CsPbRhF6 (Imma) by DFT (r2SCAN) → Rh-site Vzz 10.3 ×10²¹ V/m², electric field gradient asymmetry η at the rhodium nucleus 0.12
C5H4CdN2O5 (P21/c) by r2SCAN+rVV10 → Cd-site Vzz -10.9 ×10²¹ V/m², electric field gradient asymmetry η at the cadmium nucleus 0.51
orthorhombic RbKCdH4 (#63) by DFT (r2SCAN) → Rb-site Vzz 1.58 ×10²¹ V/m², electric field gradient asymmetry η at the rubidium nucleus 0.63, Rb quadrupolar coupling magnitude 5.11 MHz, highest ν_NQR(Rb) 2.72 MHz, K-site Vzz 0.84 ×10²¹ V/m², electric field gradient asymmetry η at the potassium nucleus 0.62
tetragonal RbEuSb (#129) by r2SCAN+rVV10 → Rb-site Vzz -0.30 ×10²¹ V/m², electric field gradient asymmetry η at the rubidium nucleus 0.00, Rb quadrupolar coupling magnitude 0.954 MHz, highest ν_NQR(Rb) 0.477 MHz, Eu-site Vzz 4.50 ×10²¹ V/m², electric field gradient asymmetry η at the europium nucleus 0.00
triclinic monocalcium phosphate (#2) by DFT (r2SCAN) → Ca-site Vzz -2.57 ×10²¹ V/m², electric field gradient asymmetry η at the calcium nucleus 0.69, Ca quadrupolar coupling magnitude 2.54 MHz, highest ν_NQR(Ca) 0.516 MHz
orthorhombic Y3MgN (#47) by DFT (r2SCAN) → Mg-site Vzz 1.54 ×10²¹ V/m², electric field gradient asymmetry η at the magnesium nucleus 0.21, Mg quadrupolar coupling magnitude 7.43 MHz, highest ν_NQR(Mg) 2.21 MHz, N-site Vzz -1.32 ×10²¹ V/m², electric field gradient asymmetry η at the nitrogen nucleus 0.25
monoclinic Cu2MgV2O8 (#12) by r2SCAN+U → Cu-site Vzz -16.4 ×10²¹ V/m², electric field gradient asymmetry η at the copper nucleus 0.07, Cu quadrupolar coupling magnitude 87.3 MHz, highest ν_NQR(Cu) 43.7 MHz, Mg-site Vzz 0.83 ×10²¹ V/m², electric field gradient asymmetry η at the magnesium nucleus 0.69
monoclinic La2Mg3Pd2Al (#8) by DFT (r2SCAN) → Al-site Vzz 1.09 ×10²¹ V/m², electric field gradient asymmetry η at the aluminum nucleus 0.32, Al quadrupolar coupling magnitude 3.87 MHz, highest ν_NQR(Al) 1.14 MHz
trigonal CsAgSnCl6 (#149) by r2SCAN+rVV10 → Cs-site Vzz -6.07 ×10²¹ V/m², electric field gradient asymmetry η at the cesium nucleus 0.00, Cs quadrupolar coupling magnitude 0.503 MHz, highest ν_NQR(Cs) 0.108 MHz, Ag-site Vzz 2.29 ×10²¹ V/m², electric field gradient asymmetry η at the silver nucleus 0.00
YCo4Zn8 (I4/mmm) by DFT (r2SCAN) → Y-site Vzz 8.40 ×10²¹ V/m², electric field gradient asymmetry η at the yttrium nucleus 0.00, Co-site Vzz 2.14 ×10²¹ V/m², electric field gradient asymmetry η at the cobalt nucleus 0.87, Co quadrupolar coupling magnitude 21.8 MHz, highest ν_NQR(Co) 4.28 MHz
KTlHgSe2 (Pccm) by r2SCAN+rVV10 → K-site Vzz 0.93 ×10²¹ V/m², electric field gradient asymmetry η at the potassium nucleus 0.43, K quadrupolar coupling magnitude 1.36 MHz, highest ν_NQR(K) 0.699 MHz, Tl-site Vzz -5.81 ×10²¹ V/m²
monoclinic HfAu6Zn5 (#10) by DFT (r2SCAN) → Hf-site Vzz -5.02 ×10²¹ V/m², electric field gradient asymmetry η at the hafnium nucleus 0.51, Hf quadrupolar coupling magnitude 409 MHz, highest ν_NQR(Hf) 85.2 MHz
monoclinic RbLu(SO4)2 (#13) by DFT (r2SCAN) → Rb-site Vzz 2.88 ×10²¹ V/m², electric field gradient asymmetry η at the rubidium nucleus 0.63, Rb quadrupolar coupling magnitude 9.29 MHz, highest ν_NQR(Rb) 4.95 MHz, Lu-site Vzz -7.10 ×10²¹ V/m², electric field gradient asymmetry η at the lutetium nucleus 0.89
cubic Pb2HoAl3O8 (#224) by DFT (r2SCAN) → Pb-site Vzz -40.1 ×10²¹ V/m², electric field gradient asymmetry η at the lead nucleus 0.00, Al-site Vzz -2.00 ×10²¹ V/m², electric field gradient asymmetry η at the aluminum nucleus 0.65, Al quadrupolar coupling magnitude 7.10 MHz, highest ν_NQR(Al) 1.99 MHz
orthorhombic Ni3CrSe2S2 (#35) by DFT (r2SCAN) → Cr-site Vzz 0.25 ×10²¹ V/m², electric field gradient asymmetry η at the chromium nucleus 0.01, Cr quadrupolar coupling magnitude 0.908 MHz, highest ν_NQR(Cr) 0.454 MHz, Se-site Vzz -5.46 ×10²¹ V/m², electric field gradient asymmetry η at the selenium nucleus 0.09
monoclinic C3H7Br2NO2Pb (#14) by r2SCAN+rVV10 → N-site Vzz 1.65 ×10²¹ V/m², electric field gradient asymmetry η at the nitrogen nucleus 0.71, N quadrupolar coupling magnitude 0.817 MHz, highest ν_NQR(N) 0.757 MHz, Pb-site Vzz 6.46 ×10²¹ V/m², electric field gradient asymmetry η at the lead nucleus 0.54
tetragonal GdCo4B4 (#137) by DFT (r2SCAN) → Gd-site Vzz -5.97 ×10²¹ V/m², electric field gradient asymmetry η at the gadolinium nucleus 0.00, Gd quadrupolar coupling magnitude 183 MHz, highest ν_NQR(Gd) 91.6 MHz, Co-site Vzz -2.40 ×10²¹ V/m², electric field gradient asymmetry η at the cobalt nucleus 0.22
Ba2Cd(BO3)2 (C2/m) by DFT (r2SCAN) → Ba-site Vzz 11.9 ×10²¹ V/m², electric field gradient asymmetry η at the barium nucleus 0.16, Ba quadrupolar coupling magnitude 68.1 MHz, highest ν_NQR(Ba) 34.2 MHz, Cd-site Vzz 8.72 ×10²¹ V/m², electric field gradient asymmetry η at the cadmium nucleus 0.50
tetragonal Ti2MnFe (#123) by DFT (r2SCAN) → Ti-site Vzz -0.06 ×10²¹ V/m², electric field gradient asymmetry η at the titanium nucleus 0.00, Ti quadrupolar coupling magnitude 0.357 MHz, highest ν_NQR(Ti) 0.076 MHz, Mn-site Vzz 0.00 ×10²¹ V/m², Fe-site Vzz 0.04 ×10²¹ V/m²
tetragonal Ti2TaCo (#123) by DFT (r2SCAN) → Ti-site Vzz 0.31 ×10²¹ V/m², electric field gradient asymmetry η at the titanium nucleus 0.00, Ti quadrupolar coupling magnitude 1.86 MHz, highest ν_NQR(Ti) 0.398 MHz, Ta-site Vzz 0.97 ×10²¹ V/m², electric field gradient asymmetry η at the tantalum nucleus 0.00
In3AsS2 (Immm) by DFT (r2SCAN) → As-site Vzz 3.54 ×10²¹ V/m², electric field gradient asymmetry η at the arsenic nucleus 0.92, As quadrupolar coupling magnitude 26.7 MHz, highest ν_NQR(As) 15.1 MHz, S-site Vzz 0.58 ×10²¹ V/m², electric field gradient asymmetry η at the sulfur nucleus 0.98
monoclinic Ba2NiAs2 (#12) by r2SCAN+rVV10 → Ni-site Vzz 2.02 ×10²¹ V/m², electric field gradient asymmetry η at the nickel nucleus 0.09, Ni quadrupolar coupling magnitude 7.90 MHz, highest ν_NQR(Ni) 3.95 MHz
Ca3Zr2NbN6 (C2/m) by DFT (r2SCAN) → Zr-site Vzz 1.98 ×10²¹ V/m², electric field gradient asymmetry η at the zirconium nucleus 0.06, Zr quadrupolar coupling magnitude 8.41 MHz, highest ν_NQR(Zr) 2.52 MHz, Nb-site Vzz 0.30 ×10²¹ V/m², electric field gradient asymmetry η at the niobium nucleus 0.58
monoclinic Ag2Au4Zn3 (#12) by DFT (r2SCAN) → Ag-site Vzz 5.91 ×10²¹ V/m², electric field gradient asymmetry η at the silver nucleus 0.56